Nb2Ni3P4 (space group Pnma) | DFT-r2SCAN | net magnetization: 0.0 μB/atom
Pd<sub>3</sub>Al gate electrode on Al<sub>2</sub>O<sub>3</sub> | DFT-r2SCAN (remark: a learned potential made the glass; this method failed a lab check: effective work function on HfO₂) | metal gate effective work function: 4.71 eV
PZT 80/20 (space group Cm, #8) | DFT-r2SCAN | mean atoms-in-molecules (AIM) basin volume for Pb: 21.4 Å^3 | mean atoms-in-molecules (AIM) basin volume for Zr: 10.1 Å^3 | mean atoms-in-molecules (AIM) basin volume for Ti: 7.3 Å^3 | mean atoms-in-molecules (AIM) basin volume for O: 13.7 Å^3
CeTiSbO<sub>6</sub> (space group P312, #149) | r2SCAN+U | calculated minimum direct energy gap: 0.85 eV | calculated E<sub>gap</sub> with SO coupling: 0.81 eV
CaTiN<sub>2</sub> (space group Pmmn, #59), at a temperature of 600 K | DFT-r2SCAN | median phonon MFP for thermal transport: 2.8 nm | thermal-conductivity-weighted median phonon group velocity: 3.8 km s⁻¹ | median heat-carrier lifetime: 0.84 ps
Cs<sub>2</sub>Ni<sub>2</sub>PaS<sub>4</sub> (space group C2/m, #12) | DFT-r2SCAN | m* of holes at 5° from the normal to (001): 1.5 m0 | m*<sub>h</sub>,b: 2.3 m0 | hole effective mass at 5 degrees from the crystallographic a direction: 4.0 m0
KCl(110) [Fm-3m]/AgInSe<sub>2</sub>(101) [I-42d] | r2SCAN+rVV10 with HSE06 band edges | E<sub>v</sub>(film) - E<sub>v</sub>(substrate): -2.17 eV | E<sub>c</sub>(film) - E<sub>c</sub>(substrate): 3.54 eV
Co<sub>4</sub>Al<sub>5</sub>Si (space group C2/m, #12), (010) slab, 4.0 Å thin film | r2SCAN-L | density of states within about 0.2 eV of the Fermi energy: 0.861 states/eV per atom